Simulation summary

HSE06+D3 run on Al₂SiTe (I4̄2d) finished: unit cell volume (Z = 4) = 405.4 Å³